DFT results

| Compound | Symmetry | Method | Result |
|---|---|---|---|
| sodium neptunium hafnium sulfide Na3Np3HfS8 | R-3m | r2SCAN meta-GGA | electron effective mass in the ab plane 0.31 mₑ; electron mass parallel to the c-axis 1.8 mₑ |
| intermetallic NdCoIn5 | P4/mmm | r2SCAN meta-GGA | elastic stiffness constant C11 127 GPa; elastic stiffness constant C12 34.2 GPa; elastic stiffness constant C13 41.6 GPa; elastic stiffness constant C33 134 GPa; elastic stiffness constant C44 35.4 GPa; elastic stiffness constant C66 47.2 GPa |
| calcium gallium tin oxide CaGa2SnO6 | R-3 | r2SCAN meta-GGA | Ga–O nearest-neighbor distance 1.93 Å; Sn–O nearest-neighbor distance 2.07 Å; Ca–O nearest-neighbor distance 2.38 Å |
| intermetallic ZrRh5In4 | P4/mmm | r2SCAN meta-GGA | ρλ product along the least favorable axis 43.2 ×10⁻¹⁶ Ω m² |